Computed values

## In₂TeSe₂ in No. 12
HSE06 + spin-orbit coupling results
600 K conductivity-to-relaxation-time ratio (undoped): 0.0010 ×10¹⁸ per Ω m s
900 K conductivity-to-relaxation-time ratio (undoped): 0.035 ×10¹⁸ per Ω m s

## HgCdS₂ (mercury cadmium sulfide) in No. 31
r²SCAN + spin-orbit coupling results
remark: The undoped crystal's own electrons and holes change the coefficient by 10 μV/K or more up to 10¹⁸ per cm³ at 600 K and up to 10¹⁹ at 900 K, and the second set's often at heavier doping and lower temperature too. Those values, of which some even have their sign reversed, hang on the gap, and on giving electrons and holes the same relaxation time. r2SCAN usually makes a gap too narrow. HSE06 gives these bands a gap of 1.25 eV
600 K conductivity-to-relaxation-time ratio (undoped): 0.0078 ×10¹⁸ per Ω m s
900 K conductivity-to-relaxation-time ratio (undoped): 0.12 ×10¹⁸ per Ω m s

## InAsSe in No. 62
HSE06 + spin-orbit coupling results
σ_b/τ (undoped, 600 K): 9.5e-05 ×10¹⁸ per Ω m s
σ_b/τ (undoped, 900 K): 0.0097 ×10¹⁸ per Ω m s
undoped electrical conductivity over relaxation time along the c axis at 600 K: 6.7e-05 ×10¹⁸ per Ω m s
undoped electrical conductivity over relaxation time along the c axis at 900 K: 0.0059 ×10¹⁸ per Ω m s

## SrCuSb (strontium copper antimonide) in No. 194
r²SCAN + spin-orbit coupling results
remark: The undoped crystal's own electrons and holes change the coefficient by 10 μV/K or more up to 10¹⁹ per cm³ at 300 K, up to 10¹⁹ at 600 K and up to 10²⁰ at 900 K, and the second set's often at heavier doping and lower temperature too. Those values hang on the overlap, and on giving electrons and holes the same relaxation time. r2SCAN can close a real gap. HSE06 gives these bands a gap of 0.23 eV
300 K conductivity-to-relaxation-time ratio (undoped): 3.0 ×10¹⁸ per Ω m s
600 K conductivity-to-relaxation-time ratio (undoped): 6.2 ×10¹⁸ per Ω m s
900 K conductivity-to-relaxation-time ratio (undoped): 11 ×10¹⁸ per Ω m s